DFT results

At the r²SCAN level, Sn<sub>2</sub>IrCoLa<sub>6</sub> in #12 shows a calculated band gap E<sub>g</sub> of 0.00 eV.
According to r2SCAN+D3(BJ), WBi<sub>6</sub>O<sub>12</sub> in #148 (under +4.5% shear between [1-100] and [11-20]) has a calculated lowest direct band-gap energy E<sub>dir</sub> of 2.924 eV.